Simulation summary

KRh3B2 (P6/mmm) by r²SCAN → cell volume 80.04 Å³, number of formula units Z 1
LuNbSi (P4/nmm) by r²SCAN → cell volume (6 atoms) 118.4 Å³, volume per atom 19.74 Å³
TiGeSb6Te12 (P3m1) by r2SCAN+rVV10 → cell volume 650.6 Å³, number of formula units Z 1, volume per atom 32.53 Å³
In2Ga3P3Te3 (Pmm2) by r²SCAN → cell volume (11 atoms) 296.2 Å³